Q: What does r²SCAN give for V2Cu3Sb4 (P63/mmc, no. 194)?
A: The C11 is 179 GPa, the C12 is 66.2 GPa, the C13 is 50.3 GPa, the C33 is 186 GPa and the C44 is 45.2 GPa.

Q: What does r2SCAN+rVV10 give for Tl3SbS3 (R3m, no. 160)?
A: The C11 is 41.2 GPa, the C12 is 13.8 GPa, the C13 is 18.8 GPa, the C33 is 36.0 GPa, the C44 is 9.9 GPa and the C14 is -0.4 GPa.

Q: What does r²SCAN give for Bi4Au3O12 (Im-3, no. 204)?
A: The C11 is 232 GPa, the C12 is 92.9 GPa and the C44 is 46.1 GPa.

Q: What does r²SCAN give for LuNbO4 (P2/c, no. 13)?
A: The C44 is 56.9 GPa, the C55 is 56.7 GPa, the C66 is 64.8 GPa, the C15 is 21.5 GPa, the C25 is 11.4 GPa and the C35 is 1.0 GPa.

Q: What does r²SCAN give for Ca2TiPt7P3 (I-4m2, no. 119)?
A: The C11 is 233 GPa, the C12 is 120 GPa, the C13 is 134 GPa, the C33 is 253 GPa, the C44 is 62.5 GPa and the C66 is 43.3 GPa.

Task: estimate the r2SCAN+U result for CaLa2FeO6 (C2/m, no. 12).
Answer: C44 80.2 GPa, C55 58.0 GPa, C66 17.2 GPa, C15 -21.1 GPa, C25 -14.7 GPa and C35 -29.8 GPa

Q: What does r²SCAN give for cristobalite-type BAsO4?
A: The C11 is 126 GPa, the C12 is -14.6 GPa, the C13 is 50.2 GPa, the C33 is 124 GPa, the C44 is 56.1 GPa and the C66 is 41.6 GPa.

Task: estimate the r²SCAN result for Pd6Zn2Si (P-62m, no. 189).
Answer: C11 209 GPa, C12 169 GPa, C13 146 GPa, C33 164 GPa and C44 64.0 GPa

Task: estimate the r²SCAN result for Cr4RhPd (F-43m, no. 216).
Answer: C11 199 GPa, C12 77.8 GPa and C44 69.3 GPa

Task: estimate the r2SCAN+rVV10 result for BaAlPbH (P3m1, no. 156).
Answer: C11 104 GPa, C12 21.7 GPa, C13 19.4 GPa, C33 55.8 GPa, C44 34.5 GPa and C14 -14.8 GPa

Task: estimate the r2SCAN+rVV10 result for AgSbSe2 (C2/c).
Answer: C46 -8.3 GPa

Q: What does r2SCAN+rVV10 give for Rh2Se (Cmcm)?
A: The C11 is 188 GPa, the C12 is 25.5 GPa, the C13 is 108 GPa, the C22 is 51.2 GPa, the C23 is 27.2 GPa and the C33 is 216 GPa.

Task: estimate the r²SCAN result for PdAuSe4 (P2/m).
Answer: C44 31.1 GPa, C55 20.0 GPa, C66 14.3 GPa, C15 -0.3 GPa, C25 -17.6 GPa and C35 -8.7 GPa

Task: estimate the r2SCAN+rVV10 result for MgIn2S4 (P-1, no. 2).
Answer: C44 12.3 GPa, C55 12.2 GPa, C66 26.0 GPa, C14 0.0 GPa, C15 3.4 GPa and C16 -0.2 GPa

Task: estimate the r²SCAN result for BeGeAsP (Cc, no. 9).
Answer: C11 178 GPa, C12 21.6 GPa, C13 51.0 GPa, C22 178 GPa, C23 50.9 GPa and C33 151 GPa

Task: estimate the r²SCAN result for CuPd3O6 (Cmmm, no. 65) (remark: elastically unstable).
Answer: C44 -10.0 GPa, C55 60.0 GPa and C66 101 GPa

Task: estimate the r²SCAN result for AgAlSi2O6 (C2/c, no. 15).
Answer: C11 70.2 GPa, C12 23.9 GPa, C13 36.5 GPa, C22 92.8 GPa, C23 82.5 GPa and C33 196 GPa

Q: What does r²SCAN give for PbPdF4 (I4/mcm)?
A: The C11 is 86.7 GPa, the C12 is 67.8 GPa, the C13 is 65.8 GPa, the C33 is 111 GPa, the C44 is 20.4 GPa and the C66 is 26.5 GPa.

Task: estimate the r²SCAN result for GdNiIn2 (Cmcm, no. 63).
Answer: C44 47.5 GPa, C55 77.0 GPa and C66 34.5 GPa

Q: What does r²SCAN give for Cu2GeTe2S (Imm2, no. 44)?
A: The C11 is 98.8 GPa, the C12 is 34.5 GPa, the C13 is 57.7 GPa, the C22 is 108 GPa, the C23 is 43.1 GPa and the C33 is 75.9 GPa.

Q: What does r²SCAN give for BaSiO3 (P212121)?
A: The C11 is 133 GPa, the C12 is 48.5 GPa, the C13 is 32.9 GPa, the C22 is 109 GPa, the C23 is 39.2 GPa and the C33 is 81.1 GPa.

Task: estimate the r²SCAN result for Nb2Co3Zn (P63/mmc, no. 194).
Answer: C11 316 GPa, C12 143 GPa, C13 110 GPa, C33 290 GPa and C44 43.3 GPa

Q: What does r²SCAN give for Sr6ZrO8 (Fm-3m, no. 225)?
A: The C11 is 175 GPa, the C12 is 52.0 GPa and the C44 is 56.7 GPa.

Q: What does r2SCAN+rVV10 give for InSnSbSe (R3m, no. 160)?
A: The C11 is 75.0 GPa, the C12 is 49.9 GPa, the C13 is 12.1 GPa, the C33 is 42.0 GPa, the C44 is 22.5 GPa and the C14 is -11.5 GPa.

Task: estimate the r²SCAN result for SrZrTeO6 (P-31c, no. 163).
Answer: C11 220 GPa, C12 113 GPa, C13 53.0 GPa, C33 93.2 GPa, C44 40.4 GPa and C15 14.0 GPa

Task: estimate the r2SCAN+rVV10 result for CsBa2Br5 (P21/c).
Answer: C46 0.3 GPa

Q: What does r²SCAN give for MgRu2O6 (P321, no. 150)?
A: The C11 is 375 GPa, the C12 is 145 GPa, the C13 is 165 GPa, the C33 is 286 GPa, the C44 is 172 GPa and the C14 is 1.7 GPa.

Task: estimate the r²SCAN result for MgZn4 (Cmcm, no. 63).
Answer: C11 145 GPa, C12 41.1 GPa, C13 44.3 GPa, C22 154 GPa, C23 51.9 GPa and C33 86.9 GPa

Task: estimate the r²SCAN result for Sc2Ni2Ga (Immm, no. 71).
Answer: C44 16.2 GPa, C55 43.2 GPa and C66 74.7 GPa

Q: What does r²SCAN give for Sm3Co2Ge3 (Cmcm, no. 63)?
A: The C11 is 187 GPa, the C12 is 67.1 GPa, the C13 is 45.4 GPa, the C22 is 138 GPa, the C23 is 41.7 GPa and the C33 is 177 GPa.

Q: What does r²SCAN give for BaLaZn2Si2 (P-3m1)?
A: The C11 is 139 GPa, the C12 is 29.4 GPa, the C13 is 30.9 GPa, the C33 is 105 GPa, the C44 is 39.0 GPa and the C14 is 1.2 GPa.

Q: What does r²SCAN give for HfZr2TaN4 (P2/m, no. 10)?
A: The C46 is 60.9 GPa.